## Ag2In2TeSe3 [No. 5], at a temperature of 300 K
r2SCAN+rVV10 results
median MFP of heat-carrying phonons: 7.4 nm
median group velocity of heat-carrying phonons: 1.4 km/s
median τ of heat-carrying phonons: 6.0 ps

## CsAc3F10 [No. 225], at a temperature of 300 K
r2SCAN meta-GGA results
median MFP of heat-carrying phonons: 32 nm
median group velocity of heat-carrying phonons: 1.8 km/s
median τ of heat-carrying phonons: 9.9 ps

## TlRaIO6 [No. 149], at a temperature of 300 K
r2SCAN meta-GGA results
median MFP of heat-carrying phonons: 18 nm
median group velocity of heat-carrying phonons: 1.9 km/s
median τ of heat-carrying phonons: 9.3 ps

## BiIn2Se4 [P4/nnc], at 600 K
r2SCAN+rVV10 results
median MFP of heat-carrying phonons: 21 nm
median group velocity of heat-carrying phonons: 1.4 km/s
median τ of heat-carrying phonons: 16 ps

## CuMoO4-III [P-1], at 300 K
r2SCAN meta-GGA results
median MFP of heat-carrying phonons: 28 nm
median group velocity of heat-carrying phonons: 3.1 km/s
median τ of heat-carrying phonons: 8.6 ps

## Y3BiS6 [No. 148], at a temperature of 600 K
r2SCAN+rVV10 results
median MFP of heat-carrying phonons: 42 nm
median group velocity of heat-carrying phonons: 2.1 km/s
median τ of heat-carrying phonons: 14 ps

## TlDySe2 [No. 166], at a temperature of 300 K
r2SCAN+rVV10 results
median MFP of heat-carrying phonons: 9.6 nm
median group velocity of heat-carrying phonons: 1.6 km/s
median τ of heat-carrying phonons: 7.1 ps

## Ca2Zr7O16 [No. 148], at a temperature of 300 K
r2SCAN meta-GGA results
median MFP of heat-carrying phonons: 31 nm
median group velocity of heat-carrying phonons: 4.0 km/s
median τ of heat-carrying phonons: 5.8 ps